First-principles data

When Sc5Fe2Ag (I4/mcm) is calculated with DFT-r2SCAN, the E_hull is 78 meV/atom, the cohesive energy is 4.10 eV per atom, the D(EF) is 0.87 per eV per atom, the bare Sommerfeld coefficient is 16.48 mJ/(mol K²) and the mass per unit volume is 4.60 g/cc.